Simulation summary

Within HSE06 hybrid DFT, monoclinic Be1 Cd2 Te3 (Cc) is found to have a theoretical lowest direct bandgap of 2.26 eV.
The 121Sb Mössbauer spectrum of Ca3SbN (P63/mmc) was studied in r2SCAN meta-GGA, where its chemical isomer shift of antimony with respect to InSb equals 1.55 mm/s, its e²qQ for Sb equals -4.07 mm/s, its EFG V_zz (Sb) equals 9.28 ×10²¹ V/m² and its EFG asymmetry parameter η at the Sb site equals 0.00.
orthorhombic At1 Ca1 O2 Sb1 (Cmcm) was studied in r2SCAN shifted to the HSE06 gap with spin–orbit coupling, where its refractive index n along [100] at λ = 589 nm equals 2.57, its refractive index along the b axis at 589 nm equals 2.40 and its refractive index along the c axis at 589 nm equals 2.48.
Be2SeTe (I-42d) was studied in MACE-MPA-0+D3(BJ) (machine-learned potential), where its lowest optical-branch frequency at the BZ center (negative for an imaginary mode) equals 112.4 cm^-1.
monoclinic Ba2 I1 Ni1 (P21/m) was studied in HSE06 hybrid DFT, where its theoretical energy band gap equals 0.0 eV.
orthorhombic Ca3 Mg3 Sr1 (Cmmm) was studied in r2SCAN meta-GGA, where its mean net atomic charge of Sr from Bader analysis equals 1.12 e, its mean net atomic charge of Ca from Bader analysis equals 1.10 e and its mean net atomic charge of Mg from Bader analysis equals -1.48 e.
Within r2SCAN+rVV10, TlCeSe2 (R-3m) is found to have an E_hull of 0.0 meV/atom, an atomization energy per atom of 4.60 eV/atom, a mass density of 6.73 g/cm³ and a formation enthalpy with spin-orbit coupling of -1.538 eV/atom.
Within r2SCAN with HSE06 band edges, F on O's site in CaWO4 (I41/a) (remark: further charges may be stable) is found to have an emission FWHM at 300 K for hole capture in charge state 0 of 0.68 eV.
tetragonal Al2 La4 O1 (I4/mmm) was studied in HSE06 hybrid DFT (remark: without LO-TO splitting), where its highest Γ-point phonon frequency equals 352 cm^-1.
Lu2RuIr (Fm-3m) was studied in HSE06 hybrid DFT, where its B_0 equals 146 GPa.
tetragonal Ni3 P1 (I-4) was studied in r2SCAN meta-GGA, where its S11 + S12 at 0 K equals 4.10 1/TPa, its S13 at 0 K equals -2.53 1/TPa and its S33 at 0 K equals 6.58 1/TPa.
orthorhombic Au3 Nb10 Rh1 Ta2 (Pmmm) was studied in r2SCAN meta-GGA, where its density of states at the Fermi level equals 1.33 per eV per atom.